yttrium nickel borocarbide in I4/mmm | B3LYP | total spin moment 0.00 μB per formula unit
Ca<sub>2</sub>YOF<sub>5</sub> in Imm2 | PBEsol | magnetic moment 0.00 μB/formula unit
Re<sub>3</sub>N<sub>4</sub> in I-43d | r2SCAN | magnetic moment per formula unit 0.00 μB
TiNbMn2 in P4/mmm | PBEsol | total magnetic moment 0.34 μB/formula unit
HfVPtSe<sub>6</sub> in P3m1 | LDA (remark: another spin order may be lower) | net magnetic moment 1.18 μB/formula unit
Na<sub>6</sub>Bi<sub>2</sub>O in R-3 | r2SCAN+rVV10 | magnetic moment per formula unit 0.00 μB
Co<sub>3</sub>Pt<sub>2</sub>Ni<sub>3</sub> in Pm | LAK (remark: another spin order may be lower) | magnetic moment 8.59 μB per formula unit
Y<sub>2</sub>MnAsO<sub>8</sub> in I-4m2 | HSE06 (remark: other calculations of this phase find no net moment) | magnetic moment 2.00 μB per formula unit
Tl2MnSnI6 in R3 | r2SCAN+U+rVV10 | net magnetic moment 0.00 μB per formula unit
Ba<sub>3</sub>ScNb<sub>2</sub>O<sub>9</sub> in P-3m1 | r2SCAN | net magnetic moment 0.00 μB/formula unit
magnesium antimonate in Pbcn | HSE06 | magnetic moment 0.00 μB/formula unit
Pt2NiIn in I4/mmm | r2SCAN | net moment 0.98 μB/formula unit
TlAlSBr<sub>2</sub> in P2<sub>1</sub> | r2SCAN+rVV10 | net magnetic moment 0.00 μB per formula unit
Hf<sub>4</sub>IrAg in P4/mmm | r2SCAN | total magnetic moment 0.00 μB per formula unit
Ba3GeO in Imma | r2SCAN+rVV10 | total magnetic moment per formula unit 0.00 μB
FePdNi in Amm2 | TM (remark: another spin order may be lower) | net moment per formula unit 3.9 μB
Cu<sub>11</sub>Zn<sub>6</sub>GeSe<sub>3</sub>S<sub>15</sub> in P31m | r2SCAN | magnetic moment 0.00 μB per formula unit
TiCu<sub>2</sub>Si<sub>2</sub> in I4/mmm | r2SCAN | net moment 0.00 μB/formula unit
K<sub>2</sub>La<sub>2</sub>AlNb<sub>2</sub>O<sub>10</sub> in I4/mmm | r2SCAN | net moment per formula unit 0.00 μB
Ba2IrSi3 in P6/mmm | r2SCAN | net moment 0.00 μB/formula unit
wurtzite-stannite Cu<sub>2</sub>CdSiSe<sub>4</sub> | HSE06 | total spin moment 0.00 μB/formula unit
MnFe<sub>2</sub>Ni<sub>9</sub> in P4/mmm | PBE | magnetic moment 14.39 μB per formula unit
orthorhombic silver(II) fluoride | r2SCAN | magnetic moment per formula unit 0.00 μB
Sr<sub>5</sub>Be<sub>10</sub>Sc<sub>4</sub>O<sub>21</sub> in Imm2 | r2SCAN | magnetic moment 0.00 μB per formula unit
HfPtGe in P-62m | r2SCAN | total magnetic moment per formula unit 0.00 μB
pyrite-type rhodium ditelluride | r2SCAN | magnetic moment 0.00 μB/formula unit
Ti<sub>2</sub>OsAu<sub>2</sub> in I4/mmm | r2SCAN+rVV10 | net magnetic moment 0.00 μB/formula unit
Mn<sub>2</sub>Fe<sub>3</sub>Pt<sub>5</sub> in P4/mmm | AM05 (remark: not the ground state) | total magnetic moment 17.91 μB per formula unit
VCu<sub>2</sub>Zn in P4/m | r2SCAN | magnetic moment 0.00 μB/formula unit
Nb<sub>5</sub>MnRu<sub>10</sub>B<sub>4</sub> in P4/m | r2SCAN | magnetic moment per formula unit 3.07 μB
Bi<sub>2</sub>ThO<sub>4</sub>Cl<sub>2</sub> in I4/mmm | r2SCAN+D4 | magnetic moment 0.00 μB per formula unit
TbNi₂Si₂ in I4/mmm, #139 | r2SCAN+SOC (remark: other calculations of this phase find no net moment) | net moment per formula unit 6.22 μB